Computed values

Ni2Pt6Zn (space group P4_2/mnm, tetragonal) | r²SCAN | unit cell volume (Z = 2) 254.0 Å³
LaBiOS2 (space group R-3m, rhombohedral) | r2SCAN+rVV10 | unit cell volume (hexagonal axes, Z = 6) 690.0 Å³ | volume per atom 23.00 Å³
silica (space group Pccn, orthorhombic) | Vashishta (force field) | unit cell volume 325.0 Å³ | number of formula units Z 8
monoclinic Ba2BiTaO6 | MACE-MPA-0 (machine-learned potential) | unit cell volume (Z = 2) 326.3 Å³ | volume per atom 16.32 Å³
magnesium metasilicate (space group R3c, rhombohedral) | PBE | unit cell volume (hexagonal axes, 30 atoms) 261.2 Å³
Mg4P2O (space group I4/mmm) | PBEsol | unit cell volume 216.1 Å³ | number of formula units Z 2
hafnium titanate (space group Pnc2, orthorhombic) | r²SCAN | unit cell volume 135.2 Å³ | number of atoms in the cell 12
LiTlTiF6 (space group P312, trigonal) | r²SCAN | unit cell volume 140.7 Å³ | number of formula units Z 1
nickel monoboride (space group Cmcm, orthorhombic) | PBEsol | unit cell volume 62.76 Å³ | number of atoms in the cell 8
Sc2SiSe (space group R-3m, rhombohedral) | r²SCAN | unit cell volume (hexagonal axes, 12 atoms) 248.6 Å³
Zn3SeTe2 (space group P3m1, trigonal) | PBEsol | unit cell volume (Z = 1) 156.5 Å³ | volume per atom 26.08 Å³
WNb2S2Se4 (space group P3m1) | LDA | unit cell volume (9 atoms) 171.8 Å³
BaIr2 (space group Fd-3m, cubic) | PBE | unit cell volume (Z = 8) 494.6 Å³
Zn2Sn3Sb2O13 (space group P-1, triclinic) | r²SCAN | unit cell volume 468.8 Å³ | number of atoms in the cell 40
ScNbSe2I5 (space group F222, orthorhombic) | r2SCAN+D4 | unit cell volume 2564 Å³ | number of formula units Z 8
HfPb4Ge5 (space group I-4, tetragonal) | PET-OMat-S (machine-learned potential) | unit cell volume (Z = 2) 652.0 Å³